orthorhombic ordered Hg0.75Zn0.25Se0.25Te0.75 in Pmm2, orthorhombic
functional: rev-vdW-DF2
frequency of the lowest Γ-point optical mode (negative values denote imaginary frequencies): -43.75 cm-1

BaAuGe3 in I4mm
functional: HSE06
frequency of the lowest Γ-point optical mode (negative values denote imaginary frequencies): 78.84 cm-1

tetragonal Be1 Cu2 Si1 Te4 in I-42m, tetragonal
functional: r2SCAN+rVV10 shifted to the HSE06 gap
n(E ⊥ c) at 589 nm: 3.10
c-axis refractive index at 589 nm: 3.54

orthorhombic Bi2 Cs3 Tl1 in Ibam, orthorhombic
functional: r2SCAN+rVV10
calculated minimum vertical gap between the valence and conduction bands: 0.41 eV
calculated E_g (with SOC): 0.06 eV

Cs2MoS4 in Pnma
functional: r2SCAN+rVV10 and r2SCAN
Fröhlich polaron constant α of conduction electrons: 3.36
binding energy of the electron polaron: 58 meV
electron polaron mass: 2.7 m_0
hole Fröhlich coupling constant: 4.33
hole-polaron binding energy E_b: 77 meV

trigonal In2 Te1 in P-3m1, trigonal
functional: BEEF-vdW
density of electronic states g(E) within roughly 0.2 eV on either side of the Fermi level: 0.169 states/eV per atom
mean Fermi speed: 5.654 10⁵ m/s

amorphous Hf0.7Y0.3O1.85 on 4H-SiC
functional: r2SCAN with hybrid band edges
remark: a learned potential made the glass
valence band offset (barrier for holes): 2.326 eV

trigonal F6 Ir1 Zn1 in P-31c, trigonal
functional: HSE06
highest Ir on-site moment magnitude within atom-centered spheres: 0.55 μ_B